Computed values

Rb2SrCaAs2 (space group P-4m2, no. 115); HSE; cell volume V 225.4 Å³; number of formula units Z 1
Ca2PtP (space group Amm2, no. 38); vdW-DF2 (remark: doubtful: it relaxed to a cell whose proportions differ from the given one's by over 8%); volume of the conventional unit cell (Z = 2) 193.9 Å³
In5GaSbAs5 (space group Cm, no. 8); SevenNet-l3i5+D3(BJ) (machine-learned potential); unit cell volume (Z = 2) 685.1 Å³
FeZn2 (space group P4/mmm, no. 123); GGA-PBE; volume of the unit cell (Z = 1) 47.73 Å³
La2SiO5 (space group C2/c); PET-OMat-S (machine-learned potential); unit-cell volume (96 atoms) 1600 Å³
Fr2Se3 (space group Cmc21, no. 36); r2SCAN+D3(BJ)-ATM+SOC; unit cell volume (Z = 4) 791.3 Å³
MoW3S6Se2 (space group Cm); PBE+D3(BJ); cell volume V 431.0 Å³; number of formula units Z 2
LaHSe (space group P63/mmc, no. 194); r²SCAN; volume of the conventional unit cell 118.9 Å³; number of atoms in the cell 6; volume per atom 19.82 Å³
TiWRuIr (space group P4mm, no. 99); r2SCAN+SOC; unit cell volume 60.17 Å³; number of atoms in the cell 4
Zr4Ni4AlGaSb2 (space group I-4); HSE; unit cell volume (24 atoms) 430.7 Å³
ScWO4 (space group C2/m, no. 12); r²SCAN; cell volume 276.5 Å³; number of atoms in the cell 24
MnPdPt3Zn3 (space group Pmmm, no. 47); r2SCAN+rVV10; unit cell volume 113.0 Å³; number of formula units Z 1; volume per atom 14.12 Å³
La23EuCu23ZnBi32 (space group P1); r2SCAN+rVV10; unit-cell volume 2019 Å³; number of atoms in the cell 80
GaBP2 (space group P-4m2, no. 115); LDA; unit cell volume 61.48 Å³; number of formula units Z 1
CaMgF4 (space group Cmc21, no. 36); GGA-PBE; unit cell volume 310.4 Å³; number of atoms in the cell 24; volume per atom 12.93 Å³
MnSi2B2O8 (space group P-3, no. 147); r2SCAN+U; volume of the unit cell (13 atoms) 130.0 Å³